Simulation summary

Q: What does r2SCAN give for AgHfTi2Se6 (space group No. 162)?
A: The volume of the unit cell is 229.1 Å³ and the number of atoms in the cell is 10.

Task: estimate the PET-OMat-S (machine-learned potential) result for ordered Hf0.5Ti0.5Si2 (space group No. 38).
Answer: volume of the unit cell (12 atoms) 184.9 Å³

Task: estimate the PBEsol result for TiNbRu6 (space group No. 123).
Answer: volume of the unit cell 112.3 Å³ and number of atoms in the cell 8

Task: estimate the r2SCAN result for Ga2SiO5 (space group No. 2).
Answer: volume of the unit cell 321.0 Å³ and number of formula units Z 4

Q: What does HSE06 give for KLi2F3 (space group No. 139)?
A: The volume of the unit cell (12 atoms) is 139.6 Å³.

Q: What does r2SCAN+rVV10 give for Al2GeTe (space group P-3m1)?
A: The volume of the unit cell (Z = 2) is 220.1 Å³.

Task: estimate the r2SCAN result for Zn2WO4 (space group No. 15).
Answer: volume of the unit cell 374.1 Å³ and number of atoms in the cell 28

Task: estimate the r2SCAN result for In2PbI6 (space group No. 146).
Answer: volume of the unit cell (hexagonal axes) 1161 Å³ and number of formula units Z 3

Task: estimate the r2SCAN+rVV10 result for TlSnBr2F (space group No. 11).
Answer: volume of the unit cell (Z = 2) 273.5 Å³ and volume per atom 27.35 Å³

Q: What does PET-OMAD-S (machine-learned potential) give for RbBiSTe (space group R3m)?
A: The volume of the unit cell (hexagonal axes) is 391.9 Å³ and the number of formula units Z is 3.

Q: What does HSE06 give for LiAg4Br5 (space group No. 87)?
A: The volume of the unit cell (Z = 2) is 483.1 Å³ and the volume per atom is 24.15 Å³.

Task: estimate the r2SCAN result for Mo3Ge2 (space group No. 12).
Answer: volume of the unit cell 610.8 Å³ and number of formula units Z 8

Task: estimate the r2SCAN+rVV10 result for GeO (space group No. 44).
Answer: volume of the unit cell 158.6 Å³ and number of atoms in the cell 8

Task: estimate the PBE result for hexagonal Ni2In (space group P63/mmc).
Answer: volume of the unit cell 84.96 Å³ and number of formula units Z 2

Q: What does MS1 give for ordered Zr0.5Hf1.5Ta (space group No. 123)?
A: The volume of the unit cell (6 atoms) is 121.9 Å³.

Task: estimate the r2SCAN+rVV10 result for RbSc7Ta2B16O2 (space group No. 187).
Answer: volume of the unit cell (Z = 1) 289.0 Å³